Calculated properties

LDA gives Nb4Mo3Ru [Pmmm] (remark: doubtful: it includes the strain energy of another functional's geometry) an E<sub>f</sub> of -0.2 eV/atom.

r2SCAN predicts that a (211) slab of Co1 Sc2 [I4/mcm, No. 140] (Co termination above Sc) has a surface energy σ of 1.1 J m⁻².

r2SCAN + spin-orbit coupling gives electrons in Au1 Ba1 La1 O3 [Cmcm, No. 63] a S at carrier concentration 1e+18 cm⁻³ and T = 300 K of -593 uV/K, a S at carrier concentration 1e+19 cm⁻³ and T = 300 K of -394 uV/K, a S at carrier concentration 1e+20 cm⁻³ and T = 300 K of -197 uV/K and a S at carrier concentration 1e+21 cm⁻³ and T = 300 K of -35 uV/K.

r2SCAN predicts that F12 Li3 Tl1 Zn4 [Im-3, No. 204] has an average electron effective mass of 2.80 mₑ.

r2SCAN gives Fe3 Ir1 Zr2 [R-3m, No. 166] an E<sub>f</sub> of -0.4 eV/atom.

r2SCAN+U gives Cr1 O9 Sr3 Ta2 [P-3m1, No. 164] a mean atomic volume of 13 Å^3/atom.

PBEsol+D3(BJ) gives the (100) surface of BaH2TeO2F4 [Pmn21] (16.4 Å film) a surface EA of 2.1 eV.

r2SCAN predicts that Ga2 Ir2 Sr3 [Pbcm, No. 57] has a (ρλ)_max (worst transport axis) of 55.6 ×10⁻¹⁶ Ω m².